Calculations on Ca8 Cu1 in Fm-3m with DFT (r2SCAN) yield a volume of the unit cell of 1430 Å³, a number of formula units Z of 4 and a volume per atom of 39.73 Å³.
Calculations on Co2 Ga1 Ge1 in Fm-3m with DFT (r2SCAN) yield a volume of the conventional unit cell (Z = 4) of 188.5 Å³.
Calculations on La1 N2 W1 in C2/m with DFT (r2SCAN) yield a volume of the unit cell of 115.4 Å³, a number of atoms in the cell of 8 and a volume per atom of 14.43 Å³.
Calculations on Nb1 Ni4 Pt1 in F-43m with hybrid DFT (HSE06) yield a volume of the conventional unit cell of 289.2 Å³, a number of formula units Z of 4 and a volume per atom of 12.05 Å³.
Calculations on LiLa2C3O9F in P-6m2 with DFT (r2SCAN) yield a unit cell volume of 189.5 Å³, a number of atoms in the cell of 16 and a volume per atom of 11.84 Å³.
With DFT-PBEsol, we obtain for In2 N1 P1 in R3m a cell volume V (hexagonal axes) of 241.8 Å³, a number of atoms in the cell of 12 and a volume per atom of 20.15 Å³.
Calculations on pirquitasite (silver zinc tin sulfide) in I-4 with r2SCAN+rVV10 yield a unit cell volume of 361.9 Å³ and a number of atoms in the cell of 16.
With DFT (r2SCAN), we obtain for Au3 Pt10 Zn9 in C2/m a conventional cell volume of 1297 Å³, a number of atoms in the cell of 88 and a volume per atom of 14.74 Å³.
With DFT (r2SCAN), we obtain for Cu2 Er5 Pd2 in I4/mmm a unit cell volume of 384.3 Å³ and a number of atoms in the cell of 18.
Calculations on O8 Si3 Zr1 in P3m1 with MACE-MPA-0 (machine-learned potential) yield a unit-cell volume of 243.1 Å³ and a number of formula units Z of 1.
Calculations on Mn1 Ni2 in Immm with DFT-PBEsol (remark: not the ground state) yield a volume of the unit cell (6 atoms) of 63.01 Å³ and a volume per atom of 10.50 Å³.
With rev-vdW-DF2, we obtain for Ge2 S1 Se1 in Pmc21 a unit cell volume of 178.0 Å³ and a number of atoms in the cell of 8.
With DFT-PBEsol, we obtain for Ni3 Sn2 Te2 in R-3m a volume of the conventional unit cell (hexagonal axes) of 391.0 Å³ and a number of formula units Z of 3.
With DFT-PBE, we obtain for cubic boron arsenide a volume of the conventional unit cell of 111.2 Å³ and a number of atoms in the cell of 8.
With DFT-PBEsol, we obtain for Na4CdAs2 in R-3m a cell volume (hexagonal axes, 21 atoms) of 588.5 Å³.
Calculations on Ga1 In1 Se1 Te1 in R3m with PBE+D3(BJ) yield a unit cell volume (hexagonal axes) of 352.4 Å³, a number of formula units Z of 3 and a volume per atom of 29.36 Å³.